Simulation summary

## silver indium selenide Ag5InSe4 (space group No. 4)
r2SCAN+rVV10 results
unit cell volume (Z = 2): 453.4 Å³

## Ag3SiP7 (space group P21/m)
GGA-PBEsol results
volume of the conventional unit cell: 399.7 Å³
number of atoms in the cell: 22

## barium chromium sulfide BaCr6S8 (space group No. 148)
r²SCAN results
cell volume (hexagonal axes, 45 atoms): 880.2 Å³
volume per atom: 19.56 Å³

## iron niobium oxide Fe2Nb2O7 (space group No. 12)
r2SCAN+U results
cell volume V: 304.5 Å³
number of atoms in the cell: 22
volume per atom: 13.84 Å³

## barium strontium titanium selenide BaSrTiSe4 (space group No. 11)
GGA-PBEsol results
conventional cell volume: 405.6 Å³
number of atoms in the cell: 14

## Hf3PdCoCuAl3 (space group No. 174)
GGA-PBEsol results
volume of the unit cell (9 atoms): 143.2 Å³

## cesium rubidium chloride CsRbCl2 (space group No. 225)
r2SCAN+rVV10 results
volume of the conventional unit cell: 510.2 Å³
number of formula units Z: 4
volume per atom: 31.89 Å³

## iridium silicide Ir2Si (space group No. 62)
SevenNet-l3i5 (machine-learned potential) results
unit cell volume: 165.5 Å³
number of formula units Z: 4
volume per atom: 13.80 Å³

## Sc-Ti-Ir-Ni compound ScTiIrNi (space group No. 216)
GGA-PBEsol results
conventional cell volume: 237.3 Å³
number of formula units Z: 4

## thallium sulfide Tl2S3 (space group No. 166)
r2SCAN+rVV10 results
conventional cell volume (hexagonal axes): 348.3 Å³
number of atoms in the cell: 15

## Cd3P2 (space group Pn-3m)
r²SCAN results
unit cell volume: 237.8 Å³
number of formula units Z: 2
volume per atom: 23.78 Å³

## lithium zinc hydride LiZnH3 (space group No. 167)
MACE-MPA-0 (machine-learned potential) results
cell volume V (hexagonal axes, 30 atoms): 290.2 Å³

## GeSn2N4 (space group No. 160)
PET-OMat-S (machine-learned potential) results
unit cell volume (hexagonal axes): 526.2 Å³
number of atoms in the cell: 42

## ZrW2Mo (space group P2/m)
GGA-PBE results
volume of the unit cell: 68.40 Å³
number of atoms in the cell: 4
volume per atom: 17.10 Å³

## C4H4O6Pb (space group No. 19)
r2SCAN+rVV10 results
volume of the conventional unit cell: 571.8 Å³
number of atoms in the cell: 60

## RhSiS (space group P21/c)
GGA-PBEsol results
volume of the conventional unit cell: 183.0 Å³
number of formula units Z: 4